{"formula": "P63mc GaN(0001)A on Fddd SrN6(001)", "xc": "r²SCAN+rVV10 with HSE06 band edges", "valence band step from SrN6 to GaN [eV]": 0.572, "conduction band step from SrN6 to GaN [eV]": -1.14}